DFT results

1. AcFe2PaO8 (space group I-4m2): r2SCAN+U effective mass of electrons 2.30 m_0
2. Ba5Sr4In4 (space group I4/m): r2SCAN net magnetic moment μ 0.1 μ_B/atom
3. Sr2YBiO2Te3 (space group Cm): r2SCAN+rVV10 directional harmonic mean hole mass ⟨1/m_h*⟩⁻¹ 0.575 m_0
4. Rb2Sr2NpS6 (space group C2/m), 237Np Mössbauer spectrum: r2SCAN+rVV10 Np isomer shift relative to NpAl2 -35 mm/s
5. NaSbO3/AgNbO3 heterojunction, strained to SrTiO3 (001): a dielectric-dependent hybrid+SOC barrier height for holes going from NaSbO3 to AgNbO3 -1.57 eV, calculated band gap E_g of NaSbO3 3.31 eV, calculated band gap E_g of AgNbO3 2.18 eV
6. Ga2Se2Te (space group R-3m), +1% biaxial strain in the (0001) plane, other dimensions held: LDA DOS within ~0.2 eV of E_F 0.311 states/eV per atom, energy relative to the unstrained structure 2.188 meV atom⁻¹, mean in-plane stress (negative in compression) 1.566 GPa
7. PbTiO3 (space group P21/m): r2SCAN elastic constant C44 45.5 GPa, elastic constant C55 15.3 GPa, elastic constant C66 67.3 GPa, elastic constant C15 7.1 GPa, elastic constant C25 16.0 GPa, elastic constant C35 11.1 GPa
8. K2NaSmCl6 (space group Fm-3m): SCAN+rVV10 net magnetic moment μ 0.5 μ_B/atom
9. Sr3SbO6 (space group R-3): r2SCAN EFG tensor eigenvalue V_zz for Sr 3.47 ×10²¹ V/m², EFG asymmetry parameter η at the Sr site 0.75, magnitude of e²qQ/h at the Sr site 25.6 MHz, highest pure quadrupole resonance frequency of strontium 4.06 MHz
10. SrTiTeO6 (space group P-31c): r2SCAN maximum phonon frequency 736 cm-1, highest zone-centre LO frequency 736 cm-1, ⟨ω_ph⟩ 380 cm-1, Debye temperature from the mean lattice vibrational frequency 729 K, largest phonon DOS gap 40 cm-1, ZPVE 70.6 meV atom⁻¹
11. Ba2CdZnO2Te2 (space group P3m1): r2SCAN+rVV10 EFG tensor eigenvalue V_zz for Cd -10.3 ×10²¹ V/m², EFG asymmetry parameter η at the Cd site 0.00, EFG tensor eigenvalue V_zz for Zn -7.55 ×10²¹ V/m², EFG asymmetry parameter η at the Zn site 0.00, magnitude of e²qQ/h at the Zn site 22.3 MHz, highest pure quadrupole resonance frequency of zinc 6.69 MHz
12. MgGa2Cl6 (space group C2/c): r2SCAN+rVV10 EFG tensor eigenvalue V_zz for Mg -1.74 ×10²¹ V/m², EFG asymmetry parameter η at the Mg site 0.61, magnitude of e²qQ/h at the Mg site 8.37 MHz, highest pure quadrupole resonance frequency of magnesium 2.36 MHz, EFG tensor eigenvalue V_zz for Ga -11.0 ×10²¹ V/m², EFG asymmetry parameter η at the Ga site 0.59
13. Fe3RhPt6 (space group P2_1/m): r2SCAN site-resolved magnetic moment (Rh) 1.04 Bohr magnetons
14. Ge4Se9 (space group Pca21), interstitial H, in the growth that favours it most: r2SCAN+rVV10 with HSE06 band edges defect formation energy at the valence band maximum (q = +1) 0.28 eV, defect formation energy at the valence band maximum (q = 0) 2.01 eV, defect formation energy at the valence band maximum (q = -1) 3.04 eV
15. double perovskite Ba2ScTaO6, oxygen-site fluorine: r2SCAN with HSE06 band edges (remark: further charges may be stable) (+1/0) charge transition level above the VBM 4.65 eV, (+1/0) charge transition level below the CBM 0.01 eV
16. Ba2FeN2 (space group C2/m): r2SCAN shifted to the HSE06 gap real part of the refractive index at 589 nm with the electric field 62° off the a axis 2.96, b-axis refractive index at 589 nm 2.97, refractive index n for 589 nm light polarised at 25° to the c axis 3.33